DFT results

Q: What does r2SCAN+rVV10 give for I6 Pb1 Th1 (space group P-31c)?
A: The constant-volume heat capacity at 50 K is 142.4 J/(mol K), the constant-volume heat capacity at 100 K is 180.0 J/(mol K), the constant-volume heat capacity at 200 K is 194.4 J/(mol K), the constant-volume heat capacity at 298 K is 196.8 J/(mol K), the constant-volume heat capacity at 600 K is 199.2 J/(mol K) and the constant-volume heat capacity at 1000 K is 199.2 J/(mol K).

Task: estimate the r2SCAN+U result for ZnNiF4 (space group Cmmm).
Answer: constant-volume heat capacity at 50 K 19.8 J/(mol K), constant-volume heat capacity at 100 K 58.8 J/(mol K), constant-volume heat capacity at 200 K 107.4 J/(mol K), constant-volume heat capacity at 298 K 127.2 J/(mol K), constant-volume heat capacity at 600 K 143.4 J/(mol K) and constant-volume heat capacity at 1000 K 147.6 J/(mol K)

Task: estimate the r²SCAN result for S3 Sc2 (space group C2/c).
Answer: constant-volume heat capacity at 50 K 18.5 J/(mol K), constant-volume heat capacity at 100 K 59.0 J/(mol K), constant-volume heat capacity at 200 K 99.0 J/(mol K), constant-volume heat capacity at 298 K 112.0 J/(mol K), constant-volume heat capacity at 600 K 121.5 J/(mol K) and constant-volume heat capacity at 1000 K 123.5 J/(mol K)

Task: estimate the r2SCAN+rVV10 result for Ca1 Ga2 Te4 (space group Cccm).
Answer: constant-volume heat capacity at 50 K 81.2 J/(mol K), constant-volume heat capacity at 100 K 133.7 J/(mol K), constant-volume heat capacity at 200 K 161.7 J/(mol K), constant-volume heat capacity at 298 K 168.7 J/(mol K), constant-volume heat capacity at 600 K 172.9 J/(mol K) and constant-volume heat capacity at 1000 K 174.3 J/(mol K)

Task: estimate the r²SCAN result for O6 Rb1 Ta1 W1 (space group Ima2).
Answer: constant-volume heat capacity at 50 K 45.9 J/(mol K), constant-volume heat capacity at 100 K 85.5 J/(mol K), constant-volume heat capacity at 200 K 141.3 J/(mol K), constant-volume heat capacity at 298 K 171.9 J/(mol K), constant-volume heat capacity at 600 K 207.0 J/(mol K) and constant-volume heat capacity at 1000 K 217.8 J/(mol K)

Task: estimate the r2SCAN+rVV10 result for VO(PO4) (space group P4/n).
Answer: constant-volume heat capacity at 50 K 14.7 J/(mol K), constant-volume heat capacity at 100 K 41.3 J/(mol K), constant-volume heat capacity at 200 K 83.3 J/(mol K), constant-volume heat capacity at 298 K 110.6 J/(mol K), constant-volume heat capacity at 600 K 149.8 J/(mol K) and constant-volume heat capacity at 1000 K 164.5 J/(mol K)

As measured, GeS2 (phase not stated) has a heat capacity of 15.702 cal/(mol K) (298 K).
Task: estimate the r2SCAN+rVV10 result for β-GeS2 (space group P21/c).
Answer: constant-volume heat capacity at 50 K 19.5 J/(mol K), constant-volume heat capacity at 100 K 36.3 J/(mol K), constant-volume heat capacity at 200 K 57.0 J/(mol K), constant-volume heat capacity at 298 K 65.4 J/(mol K), constant-volume heat capacity at 600 K 72.3 J/(mol K) and constant-volume heat capacity at 1000 K 73.8 J/(mol K)

When GaF3 (R-3c) is measured, the heat capacity is 89.01 J/(mol K) (298 K).
Task: estimate the r²SCAN result for alpha-GaF3.
Answer: constant-volume heat capacity at 50 K 10.4 J/(mol K), constant-volume heat capacity at 100 K 34.4 J/(mol K), constant-volume heat capacity at 200 K 66.0 J/(mol K), constant-volume heat capacity at 298 K 80.8 J/(mol K), constant-volume heat capacity at 600 K 94.0 J/(mol K) and constant-volume heat capacity at 1000 K 97.6 J/(mol K)

Task: estimate the r²SCAN result for Dy3NiGaSe7 (space group P63).
Answer: constant-volume heat capacity at 50 K 118 J/(mol K), constant-volume heat capacity at 100 K 218 J/(mol K), constant-volume heat capacity at 200 K 274 J/(mol K), constant-volume heat capacity at 298 K 287 J/(mol K), constant-volume heat capacity at 600 K 296 J/(mol K) and constant-volume heat capacity at 1000 K 299 J/(mol K)

Task: estimate the r2SCAN+U result for F16 Mn7 (space group R-3).
Answer: constant-volume heat capacity at 50 K 99 J/(mol K), constant-volume heat capacity at 100 K 251 J/(mol K), constant-volume heat capacity at 200 K 428 J/(mol K), constant-volume heat capacity at 298 K 497 J/(mol K), constant-volume heat capacity at 600 K 552 J/(mol K) and constant-volume heat capacity at 1000 K 566 J/(mol K)

Task: estimate the r2SCAN+U result for Co1 O3 Sr1 (space group Pna21).
Answer: constant-volume heat capacity at 50 K 17.0 J/(mol K), constant-volume heat capacity at 100 K 40.0 J/(mol K), constant-volume heat capacity at 200 K 75.5 J/(mol K), constant-volume heat capacity at 298 K 95.5 J/(mol K), constant-volume heat capacity at 600 K 116.0 J/(mol K) and constant-volume heat capacity at 1000 K 121.5 J/(mol K)

Q: What does r2SCAN+rVV10 give for Na6SnCl8 (space group Fm-3m)?
A: The constant-volume heat capacity at 50 K is 129 J/(mol K), the constant-volume heat capacity at 100 K is 266 J/(mol K), the constant-volume heat capacity at 200 K is 340 J/(mol K), the constant-volume heat capacity at 298 K is 358 J/(mol K), the constant-volume heat capacity at 600 K is 370 J/(mol K) and the constant-volume heat capacity at 1000 K is 372 J/(mol K).